First-principles data

Q: What does r²SCAN+U give for CoO9P3 (Pccn)?
A: The b-axis hole effective mass is 8.0 m0, the a-axis hole effective mass is 12 m0 and the hole effective mass along c is 13 m0.

Q: What does HSE06 give for Ga2SSeTe (Cm)?
A: The Debye temperature ΘD from the average sound velocity is 221.2 K.

Task: estimate the r2SCAN result for Sr2Zn3AlSn4 (P-4m2).
Answer: E_f -0.37 eV atom⁻¹

Q: What does r²SCAN+D3(BJ) give for Bi4SSe2 (R-3m) (1.5 GPa)?
A: The dilatation ΔV/V is -3.834 %.

Task: estimate the r2SCAN result for magnesium orthovanadate (Mg3V2O8) (R-3m).
Answer: (s11 + s12) at T = 0 K 4.64 1/TPa, compliance coefficient S13 (0 K) -1.58 1/TPa and compliance coefficient S33 (0 K) 5.32 1/TPa

Task: estimate the r2SCAN result for Ca3La2Y2 (Cmmm).
Answer: EFG tensor eigenvalue Vzz for La 5.57 ×10²¹ V/m², η of the EFG at La 0.07, magnitude of CQ(La) 27.7 MHz, highest La NQR frequency 5.94 MHz, EFG tensor eigenvalue Vzz for Y -2.19 ×10²¹ V/m² and η of the EFG at Y 0.05

Task: estimate the r²SCAN+rVV10 result for C17H14ClN3O4 (C2/c).
Answer: electron effective mass along a direction 6° from [001] 3.4 m0 and conduction-band effective mass 6° off the bc-plane normal 5.4 m0

Task: estimate the r2SCAN result for MgFeCoP2 (I-4m2) (remark: metallic, and in good metals electrons carry most of the heat).
Answer: ratio of bulk modulus to shear modulus 1.77, speed of sound (longitudinal) 7.48 km s⁻¹, shear sound velocity 4.24 km s⁻¹, average sound velocity 4.72 km s⁻¹, Debye temperature (ΘD) 604 K and minimum phonon thermal conductivity 1.6 W/(m K)

Task: estimate the MACE-MPA-0 (machine-learned potential) result for Ba2C6MgN6O6 (R-3).
Answer: lowest optical phonon frequency at Γ (imaginary shown as negative) 64.34 cm-1

Task: estimate the r²SCAN+rVV10 result for BiLa3Rh (Cmcm).
Answer: EFG tensor eigenvalue Vzz for Rh 6.99 ×10²¹ V/m², η of the EFG at Rh 0.96, EFG tensor eigenvalue Vzz for Bi -6.90 ×10²¹ V/m², η of the EFG at Bi 0.26, magnitude of CQ(Bi) 70.4 MHz and highest Bi NQR frequency 11.7 MHz

Task: estimate the r2SCAN result for Sr2ZnWO6 (P21/c).
Answer: E_f -2.71 eV atom⁻¹

Q: What does r2SCAN give for Au6GaHf2 (C2/m)?
A: The (ρλ)_max (worst transport axis) is 32.9 ×10⁻¹⁶ Ω m².

Task: estimate the r2SCAN result for Zn5Zr (Cmmm).
Answer: elastic constant C44 49.2 GPa, elastic constant C55 53.7 GPa and elastic constant C66 74.6 GPa

Q: What does r2SCAN give for fcc rhodium?
A: The B0 is 284 GPa.
Measurements on Rh (Fm-3m) find a bulk modulus of 282 GPa (fcc).

Q: What does r²SCAN+rVV10 give for NH4Gd(C2O4)2·H2O (P2/c)?
A: The shear modulus G is 14.3 GPa, the E-modulus is 37.0 GPa, the Poisson's ratio σ is 0.29, the mass per unit volume is 2.82 g/cm3, the bulk modulus of elasticity is 29.1 GPa and the universal elastic anisotropy index is 3.4.

Q: What does r²SCAN+rVV10 give for F7K3Si (P4/mbm)?
A: The mass per unit volume is 2.96 g/cm3, the energy above the lowest-energy combination of other phases is 0 meV/atom and the cohesive energy Ec is 4.63 eV atom⁻¹.